Calculated properties

LaNiCuGa (space group R3m), -3% uniaxial strain parallel to [11̄00] by r2SCAN+rVV10 => density of states within about 0.2 eV of the Fermi level 0.689 states/eV per atom, mean Fermi velocity 4.059 10⁵ m/s, energy relative to the unstrained cell 6.564 meV/atom, uniaxial stress, positive in tension -3.823 GPa
Sr₈Ru₄WTeO₂₄ (001) (space group P2/m) by r2SCAN => surface ionization energy 4.09 eV